Tb3NS3 (Pnma) | r2SCAN meta-GGA | hole effective mass along [001] 0.83 m_0 | hole effective mass along [010] 2.2 m_0 | mh* along a 2.3 m_0
CuCrO₂(11̄02)/TiO₂(100) (P4₂/mnm) | r²SCAN+rVV10 | W_sep 1.06 J m⁻² | shortest distance across the interface 1.92 Å | interfacial dipole -1.07 eV